DFT results

At the r2SCAN+rVV10 level, PtSb<sub>2</sub>S<sub>4</sub> [P2<sub>1</sub>/c, no. 14] shows a net magnetic moment μ of 0.00 μB/atom.

At the LDA level, CrTa<sub>4</sub>NbC<sub>6</sub> [P2/m, no. 10] shows a net magnetic moment μ of 0.13 μB/atom.

At the r2SCAN+U level, Ba2CrSnO6 [I4/mmm] shows a net magnetic moment μ of 0.00 μB/atom.

At the r2SCAN+rVV10 level, RbUI<sub>6</sub> [C2/m, no. 12] shows a net magnetic moment μ of 0.00 μB/atom.

According to MS2, WVS₃Se [P3m1] (+1.5% biaxial strain in the (0001) plane) has a net magnetic moment μ of 0.17 μB/atom.

At the r2SCAN+U level, CuMg3V16O36 [P1] shows a net magnetic moment μ of 0.02 μB/atom.

According to r2SCAN, tetragonal PrAg₈Al₄ [I4/mmm] (remark: 4f moments left out) has a net magnetic moment μ of 0.00 μB/atom.

At the r2SCAN level, LaMnPN [P4/nmm, no. 129] shows a net magnetic moment μ of 0.47 μB/atom.

According to r2SCAN, ZrNi<sub>8</sub> [I4/mmm, no. 139] has a net magnetic moment μ of 0.37 μB/atom.

According to r2SCAN, KFeScS<sub>3</sub> [P2<sub>1</sub>/m, no. 11] has a net magnetic moment μ of 0.00 μB/atom.

At the r2SCAN level, LaFeGe<sub>2</sub> [Cmmm, no. 65] shows a net magnetic moment μ of 0.00 μB/atom.

At the r2SCAN level, Y<sub>2</sub>CuSe [R-3m, no. 166] (remark: the magnetic order is undecided) shows a net magnetic moment μ of 0.00 μB/atom.